Calculated properties

With DFT (r2SCAN), we obtain for ZrCoPtZn in F-43m (on the lattice of ZrCoNiZn) (remark: without LO-TO splitting) a highest optical phonon frequency at Γ of 264 cm⁻¹.
With DFT-PBEsol, we obtain for GaPt₈ in I4/mmm (remark: without LO-TO splitting) a highest optical phonon frequency at Γ of 182 cm⁻¹.